Compound, Symmetry, Method, Remark, Result
BiPtSbO6, "P-31c, trigonal", r²SCAN + spin-orbit coupling, -, undoped Seebeck coefficient (900 K) -396 μV/K
Mg2CdZn2Te5, "I-4m2, tetragonal", r²SCAN + spin-orbit coupling, -, "undoped Seebeck coefficient (a, 900 K) -590 μV/K; undoped Seebeck coefficient (c, 900 K) -854 μV/K"
Cu2CdGeTe2Se2, "C2, monoclinic", r²SCAN + spin-orbit coupling, "The undoped crystal's own electrons and holes change the coefficient by 10 μV/K or more up to 10¹⁸ per cm³ at 300 K, up to 10¹⁹ at 600 K and up to 10²⁰ at 900 K, and the second set's often at heavier doping and lower temperature too. Those values, of which some even have their sign reversed, hang on the gap, and on giving electrons and holes the same relaxation time. r2SCAN usually makes a gap too narrow. HSE06 gives these bands a gap of 0.69 eV", undoped Seebeck coefficient (300 K) -188 μV/K; undoped Seebeck coefficient (600 K) -130 μV/K; undoped Seebeck coefficient (900 K) -95 μV/K
AgZn2GaTe4, I-42m, HSE06 + spin-orbit coupling, -, "undoped Seebeck coefficient (a, 900 K) -465 μV/K; undoped Seebeck coefficient (c, 900 K) -459 μV/K"